First-principles data

Q: What does BEEF-vdW give for CuAg<sub>2</sub>C<sub>3</sub>N<sub>3</sub>S<sub>3</sub> (Cm, #8)?
A: The unit-cell volume (Z = 2) is 528.7 Å³ and the volume per atom is 22.03 Å³.

Task: estimate the r2SCAN+U+rVV10 result for Mn(AsF<sub>6</sub>)<sub>2</sub> (P-1, #2).
Answer: unit-cell volume (Z = 1) 183.6 Å³

Task: estimate the DFT-PBEsol result for Pb<sub>5</sub>Hf<sub>3</sub>Ti<sub>2</sub>O<sub>15</sub> (R3m, #160).
Answer: unit-cell volume (hexagonal axes) 1006 Å³ and number of atoms in the cell 75

Q: What does DFT-PBEsol give for ZnAlGaSiAs<sub>4</sub> (I-4, #82)?
A: The unit-cell volume (16 atoms) is 353.5 Å³ and the volume per atom is 22.09 Å³.